First-principles data

Crystal & Space group & Functional & R(450 nm) [%] & R(550 nm) [%] & R(633 nm) [%] & R(650 nm) [%] \\
\hline
Mg2In5 & P4/mbm & DFT (r2SCAN) & 82 & 88 & 87 & 87 \\
Hf4C2As & Cmcm & DFT (r2SCAN) & 38 & 41 & 48 & 49 \\
ZrIrCu & Cmcm & DFT (r2SCAN) & 49 & 52 & 56 & 56 \\
SrCa2ScSe4 & P2/m & r²SCAN+rVV10 & 17 & 11 & 9 & 9 \\
La3PdAg2 & Cmmm & DFT (r2SCAN) & 48 & 52 & 43 & 44 \\
Zr6AlSn2 & P-62m & DFT (r2SCAN) & 43 & 42 & 56 & 58 \\
CaCu4In & F-43m & DFT (r2SCAN) & 63 & 64 & 66 & 66 \\
LaTiAlGe2 & I-4m2 & DFT (r2SCAN) & 40 & 50 & 54 & 54 \\
HfZr2C3 & C2/m & DFT (r2SCAN) & 39 & 43 & 46 & 46 \\
AgCu3Mn4O12 & Im-3 & r²SCAN+U & 34 & 32 & 28 & 28 \\
Mg3ZnGa & C2/m & DFT (r2SCAN) & 80 & 79 & 74 & 73 \\
Mg2Pd4InSn & R-3m & DFT (r2SCAN) & 24 & 50 & 78 & 82 \\